DFT results

Q: What does PBEsol give for Sc4GaC2Sb in P-6m2, #187?
A: The elastic stiffness coefficient c33 is 190.8 GPa, the elastic stiffness coefficient c44 is 57.27 GPa, the VRH Poisson's ratio is 0.235, the polycrystalline P-wave velocity is 6.238 km/s, the isotropic aggregate VS is 3.670 km/s and the θD from the mean sound velocity is 470.0 K.

Q: What does r²SCAN+rVV10 give for PbFCl-type strontium fluoride iodide?
A: The EFG tensor eigenvalue Vzz for Sr is 3.89 ×10²¹ V/m², the asymmetry parameter η of the Sr EFG tensor is 0.00, the magnitude of the Sr quadrupole coupling constant is 28.7 MHz, the highest Sr NQR frequency is 4.78 MHz, the EFG tensor eigenvalue Vzz for I is -4.69 ×10²¹ V/m² and the asymmetry parameter η of the I EFG tensor is 0.00.

Q: What does r²SCAN+U+rVV10 give for Rb4MnBr6 in R-3c, #167 (at 300 K)?
A: The median heat-carrier MFP is 6.9 nm, the κ-weighted median phonon speed is 1.4 km/s and the median heat-carrier lifetime is 4.3 ps.

Q: What does r2SCAN give for SrHfS3 in P21/m?
A: The average electron effective mass is 0.70 m0.

Q: What does r2SCAN give for LaMgPd2Ga2 in P-3m1, #164?
A: The imaginary part of the interband dielectric function at 3 eV is 7.2 and the imaginary part of the interband dielectric function at 5 eV is 7.0.

Q: What does r2SCAN give for CdTiN2 in Pna21?
A: The calculated density is 5.576 g/cm3, the ⟨dNN⟩ is 2.006 Å, the lattice parameter a is 5.864 Å, the unit cell dimension b is 6.930 Å, the c is 5.519 Å and the average Cd-site bond length (4 nearest neighbors) is 2.279 Å.

Q: What does HSE06 give for Ti on Hf's site next to interstitial H in HfO2 in Pca21 (remark: the host may rearrange around Ti_Hf(+2))?
A: The binding energy Eb (Fermi level at the host's own trapped hole's level, energy released on pairing) is 0.06 eV.

Task: estimate the HSE06 result for Li4PbSb2 in R-3m, #166.
Answer: calculated Eg^dir 1.510 eV and harmonic average of the effective mass of holes over crystal directions 0.396 m0